Computed values

HgWS$_{2}$ (P$\bar{3}$m1) was studied in r2SCAN+rVV10, where its cell volume V (8 atoms) equals 160.6 Å³.

Within PET-OMAD-S (machine-learned potential), ZrTiNbN3 (Imm2) is found to have a cell volume V of 126.8 Å³ and a number of formula units Z of 2.

Ga2AsSb (P3m1) was studied in DFT-PBE, where its cell volume V equals 107.4 Å³ and its number of formula units Z equals 1.

Within SevenNet-0 (machine-learned potential), Ce$_{2}$SnSiO$_{8}$ (I$\bar{4}$m2) is found to have a cell volume V of 342.3 Å³ and a number of formula units Z of 2.

Ni$_{3}$Sn (Pmmn) was studied in MACE-MPA-0 (machine-learned potential), where its cell volume V (8 atoms) equals 103.5 Å³.

Within DFT-r2SCAN, modified spinel Mg$_{2}$SiO$_{4}$ is found to have a cell volume V (Z = 8) of 537.6 Å³.

Heusler Ni$_{2}$HfGa was studied in PET-OMATPES (a learned potential that was trained on r2SCAN), at its own relaxed structure and not DFT's, where its cell volume V (Z = 4) equals 217.4 Å³ and its volume per atom equals 13.59 Å³.

Cu$_{4}$SiGeSe$_{6}$ (Cm) was studied in DFT-PBEsol, where its cell volume V equals 497.9 Å³ and its number of formula units Z equals 2.

TiCoSn (F$\bar{4}$3m) was studied in DFT-HSE06, where its cell volume V equals 216.2 Å³, its number of formula units Z equals 4 and its volume per atom equals 18.02 Å³.

Within r2SCAN+rVV10, Lu2ScSe4 (Cmmm) is found to have a cell volume V (14 atoms) of 338.2 Å³ and a volume per atom of 24.16 Å³.

Within vdW-DF3-opt1, Sr$_{2}$PdAlGa$_{2}$ (P$\bar{6}$m2) is found to have a cell volume V (6 atoms) of 147.7 Å³ and a volume per atom of 24.62 Å³.

Within PET-MAD-S 1.6 (machine-learned potential), WMoP3As (Cm, monoclinic) is found to have a cell volume V of 184.6 Å³ and a number of formula units Z of 2.

Within PET-OMAD-S+D3(BJ) (machine-learned potential), HfPtS$_{2}$Se$_{2}$ (Pm) is found to have a cell volume V of 117.7 Å³ and a number of atoms in the cell of 6.

Within PET-OMat-S (machine-learned potential), VPtSi (F$\bar{4}$3m) is found to have a cell volume V of 197.5 Å³ and a number of formula units Z of 4.

Within r2SCAN+rVV10, VNi$_{2}$Te$_{6}$ (C2/m) is found to have a cell volume V (18 atoms) of 453.5 Å³ and a volume per atom of 25.19 Å³.

Within RPBE, In$_{2}$AsSb (P$\bar{4}$m2) is found to have a cell volume V of 137.6 Å³ and a number of formula units Z of 1.